DFT results

[r²SCAN+rVV10] Sb8Te [#164]: conventional cell volume = 538.9 Å³, number of formula units Z = 2